Calculated properties

| Compound | Space group | Theory | Result |
|---|---|---|---|
| Ir₂FeSi | P4/mmm | r²SCAN | E above hull 77 meV per atom; cohesive energy 6.31 eV per atom; D(E_F) 0.32 per eV per atom; bare electronic specific heat coefficient γ 3.04 mJ/(mol K²); crystal density 14.66 g/cm^3; formation energy per atom including spin-orbit coupling -0.390 eV per atom |
| PuMgBe2H8 | P-3 | r²SCAN | E above hull 44 meV per atom; cohesive energy 2.86 eV per atom; D(E_F) 0.05 per eV per atom; bare electronic specific heat coefficient γ 1.4 mJ/(mol K²); crystal density 4.33 g/cm^3; formation energy per atom including spin-orbit coupling -0.232 eV per atom |
| Ag₆Zn₆In | Immm | r²SCAN | E above hull 26 meV per atom; cohesive energy 2.21 eV per atom; D(E_F) 0.22 per eV per atom; bare electronic specific heat coefficient γ 6.6 mJ/(mol K²); crystal density 8.99 g/cm^3 |
| ScAgGa | Imm2 | r²SCAN | E above hull 0.0 meV per atom; cohesive energy 3.72 eV per atom; D(E_F) 0.39 per eV per atom; bare electronic specific heat coefficient γ 2.73 mJ/(mol K²); crystal density 6.66 g/cm^3 |
| MgRhIr₂B | P4/mmm | r²SCAN | E above hull 85 meV per atom; cohesive energy 5.87 eV per atom; D(E_F) 0.40 per eV per atom; bare electronic specific heat coefficient γ 4.70 mJ/(mol K²); crystal density 12.76 g/cm^3; formation energy per atom including spin-orbit coupling -0.333 eV per atom |
| Yb₇Co₄InGe₁₂ | P4/m | r²SCAN | E above hull 0.0 meV per atom; cohesive energy 3.99 eV per atom; D(E_F) 0.80 per eV per atom; bare electronic specific heat coefficient γ 45.1 mJ/(mol K²); crystal density 9.12 g/cm^3; formation energy per atom including spin-orbit coupling -0.589 eV per atom |
| Mg₂RuGa | P6₃/mmc | r²SCAN | E above hull 22 meV per atom; cohesive energy 3.35 eV per atom; D(E_F) 0.47 per eV per atom; bare electronic specific heat coefficient γ 4.40 mJ/(mol K²); crystal density 5.20 g/cm^3 |
| Pd₆Ag₃Ge | P2₁/m | r²SCAN | E above hull 19 meV per atom; cohesive energy 3.91 eV per atom; D(E_F) 0.38 per eV per atom; bare electronic specific heat coefficient γ 8.9 mJ/(mol K²); crystal density 10.98 g/cm^3 |